HfCuCsS3 (space group Cmcm) / r2SCAN / EFG V_zz (Cs) 9.53 ×10²¹ V/m² / η_Q(Cs) 0.76 / magnitude of C_Q(Cs) 0.790 MHz / position of the highest-frequency peak in the cesium NQR spectrum 0.159 MHz / EFG V_zz (Cu) 0.73 ×10²¹ V/m² / η_Q(Cu) 0.23
α-CoI2 / r²SCAN+U+rVV10 / EFG V_zz (Co) 8.46 ×10²¹ V/m² / η_Q(Co) 0.00 / magnitude of C_Q(Co) 85.9 MHz / position of the highest-frequency peak in the cobalt NQR spectrum 18.4 MHz / EFG V_zz (I) -5.83 ×10²¹ V/m² / η_Q(I) 0.00
TlS (space group R-3m) / r²SCAN+rVV10 / EFG V_zz (S) -0.81 ×10²¹ V/m² / η_Q(S) 0.00 / magnitude of C_Q(S) 1.36 MHz / position of the highest-frequency peak in the sulfur NQR spectrum 0.682 MHz
ScHf2NbC4 (space group P2/m) / r2SCAN / EFG V_zz (Sc) -0.52 ×10²¹ V/m² / η_Q(Sc) 0.68 / magnitude of C_Q(Sc) 2.75 MHz / position of the highest-frequency peak in the scandium NQR spectrum 0.562 MHz / EFG V_zz (Nb) -3.38 ×10²¹ V/m² / η_Q(Nb) 0.64
PdNa2C2 (space group P-3m1) / r2SCAN / EFG V_zz (Na) 1.14 ×10²¹ V/m² / η_Q(Na) 0.00 / magnitude of C_Q(Na) 2.87 MHz / position of the highest-frequency peak in the sodium NQR spectrum 1.44 MHz / EFG V_zz (C) -5.12 ×10²¹ V/m² / η_Q(C) 0.00
C4H14F4N2Si (space group P21/c) / r²SCAN+rVV10 / EFG V_zz (N) -4.27 ×10²¹ V/m² / η_Q(N) 0.54 / magnitude of C_Q(N) 2.11 MHz / position of the highest-frequency peak in the nitrogen NQR spectrum 1.87 MHz / EFG V_zz (Si) 0.141 ×10²¹ V/m² / η_Q(Si) 0.75
In4Sb3As (space group P-43m) / r²SCAN+rVV10 / EFG V_zz (In) 0.68 ×10²¹ V/m² / η_Q(In) 0.00 / magnitude of C_Q(In) 12.7 MHz / position of the highest-frequency peak in the indium NQR spectrum 2.12 MHz / EFG V_zz (Sb) -3.46 ×10²¹ V/m² / η_Q(Sb) 0.00
Ca3As2O8 (space group R-3m) / r2SCAN / EFG V_zz (As) -1.67 ×10²¹ V/m² / η_Q(As) 0.00 / magnitude of C_Q(As) 12.6 MHz / position of the highest-frequency peak in the arsenic NQR spectrum 6.30 MHz
BiAg2LaO2S2 (space group P4mm) / r2SCAN / EFG V_zz (Ag) 3.50 ×10²¹ V/m² / η_Q(Ag) 0.32 / EFG V_zz (La) 5.86 ×10²¹ V/m² / η_Q(La) 0.00 / magnitude of C_Q(La) 29.2 MHz / position of the highest-frequency peak in the lanthanum NQR spectrum 6.25 MHz
LaCo2SnSb (space group P4/nmm) / r2SCAN / EFG V_zz (La) 2.65 ×10²¹ V/m² / η_Q(La) 0.00 / magnitude of C_Q(La) 13.2 MHz / position of the highest-frequency peak in the lanthanum NQR spectrum 2.83 MHz / EFG V_zz (Sn) -10.7 ×10²¹ V/m² / η_Q(Sn) 0.00
Y6CTe5 (space group C2/m) / r²SCAN+rVV10 / EFG V_zz (C) 0.27 ×10²¹ V/m² / η_Q(C) 0.02
AlBa5At5 (space group C2/m) / r²SCAN+rVV10 / EFG V_zz (Al) 0.85 ×10²¹ V/m² / η_Q(Al) 0.45 / magnitude of C_Q(Al) 3.00 MHz / position of the highest-frequency peak in the aluminum NQR spectrum 0.869 MHz